[r2SCAN meta-GGA] AlAuLa (Imm2, no. 44): conventional cell volume = 284.0 Å³, number of formula units Z = 4
[PBEsol+D3] cubic CdCl3Cs (Pm-3m, no. 221): unit-cell volume (5 atoms) = 140.2 Å³, volume per atom = 28.04 Å³
[GGA-PBE] AsGa: cell volume V (8 atoms) = 192.1 Å³
[DFT-LDA] zinc-blende ZnS (F-43m): volume of the unit cell = 148.4 Å³, number of formula units Z = 4
[MACE-MPA-0 (machine-learned potential)] PbB2GeO6 (R-3): conventional cell volume (hexagonal axes, 30 atoms) = 340.9 Å³, volume per atom = 11.36 Å³
[r2SCAN meta-GGA] Ge2Pd (Fm-3m, no. 225): unit cell volume = 217.3 Å³, number of formula units Z = 4
[r2SCAN+SOC] Ca2PdZn3 (R-3m): volume of the conventional unit cell (hexagonal axes) = 344.4 Å³, number of atoms in the cell = 18
[r2SCAN+D3] gamma'-CMo (P63/mmc, no. 194): conventional cell volume = 82.80 Å³, number of atoms in the cell = 8
[PBE+D3(BJ)] t-Te: volume of the unit cell (3 atoms) = 95.38 Å³
[r2SCAN meta-GGA] RuY2Zn4 (P4/nmm, no. 129): conventional cell volume (Z = 2) = 252.1 Å³
[HSE06 hybrid DFT] Al2GaGeRhSc3Sn (Ima2, no. 46): unit cell volume = 657.7 Å³, number of atoms in the cell = 36
[GGA-PBE] Ca2O6ScV (I4/m, no. 87): unit-cell volume (20 atoms) = 234.0 Å³
[PET-OMat-S (machine-learned potential)] As2BaMn2 (I4/mmm, no. 139) (remark: not the ground state): unit cell volume = 202.3 Å³, number of formula units Z = 2, volume per atom = 20.23 Å³
[revPBE] SrMn2As2 (P-3m1): unit cell volume (Z = 1) = 116.8 Å³
[HSE06 hybrid DFT] AsIn4PSb2 (Cm, no. 8): unit cell volume = 493.2 Å³, number of formula units Z = 2
[MACE-MPA-0 (machine-learned potential)] TaNi2Cu (I4/mmm): unit-cell volume = 102.6 Å³, number of formula units Z = 2, volume per atom = 12.83 Å³